First-principles data

With r²SCAN, we obtain for tetragonal ordered MgGa3.75Al0.25 (P4/mmm, tetragonal) a CIE 1976 lightness of 96, a CIELAB a* of 0.00, a b* coordinate in CIELAB colour space of 0.00 and a CIELAB chroma C* of 0.00.
With r²SCAN, we obtain for tetragonal RuTiY2Si2 (P-4m2, tetragonal) a CIE 1976 lightness of 73, a CIELAB a* of 7, a b* coordinate in CIELAB colour space of 3 and a CIELAB chroma C* of 7.
With r²SCAN, we obtain for orthorhombic AlZr2Si3 (Amm2, orthorhombic) a CIE 1976 lightness of 76, a CIELAB a* of -1, a b* coordinate in CIELAB colour space of 0.00 and a CIELAB chroma C* of 1.
With r²SCAN, we obtain for rhombohedral Al7Ag2LaCa2 (R-3m, rhombohedral) a CIE 1976 lightness of 81, a CIELAB a* of -2, a b* coordinate in CIELAB colour space of 3 and a CIELAB chroma C* of 4.
With r²SCAN, we obtain for tetragonal AgRuSr2N (P4/mmm, tetragonal) a CIE 1976 lightness of 75, a CIELAB a* of 1, a b* coordinate in CIELAB colour space of -1 and a CIELAB chroma C* of 2.
Calculations on tetragonal Sn2ZnTb (P4/nmm, tetragonal) with r²SCAN yield a CIE 1976 lightness of 79, a CIELAB a* of 0.00, a b* coordinate in CIELAB colour space of -3 and a CIELAB chroma C* of 3.
With r²SCAN, we obtain for orthorhombic Al4RuCa (Pmma, orthorhombic) a CIE 1976 lightness of 76, a CIELAB a* of -4, a b* coordinate in CIELAB colour space of -1 and a CIELAB chroma C* of 4.
With r²SCAN, we obtain for tetragonal AlCu3 (P4/mmm, tetragonal) a CIE 1976 lightness of 87, a CIELAB a* of 6, a b* coordinate in CIELAB colour space of 25 and a CIELAB chroma C* of 25.